Computed values

Q: What does r²SCAN+U+rVV10 give for Rb2MnBr3Cl (space group Ama2)?
A: The unit cell volume is 964.9 Å³ and the number of atoms in the cell is 28.

Task: estimate the PBE result for metallic silver.
Answer: unit cell volume 71.25 Å³, number of atoms in the cell 4 and volume per atom 17.81 Å³

Q: What does vdW-DF-cx give for SrFe2SiP (space group I4mm)?
A: The unit cell volume (10 atoms) is 159.8 Å³.

Task: estimate the r²SCAN+U+rVV10 result for NaMnF4 (space group C2/c).
Answer: unit cell volume (24 atoms) 288.7 Å³